r2SCAN+rVV10 predicts that C4H4Li2O6 in #14 has an avg. Bader vol. (Li) of 3.1 Å3, an avg. Bader vol. (H) of 3.7 Å3, an avg. Bader vol. (C) of 5.3 Å3 and an avg. Bader vol. (O) of 15.9 Å3.
r2SCAN meta-GGA predicts that EuZnSn in Pnma has an avg. Bader vol. (Eu) of 21.6 Å3, an avg. Bader vol. (Zn) of 19.9 Å3 and an avg. Bader vol. (Sn) of 32.9 Å3.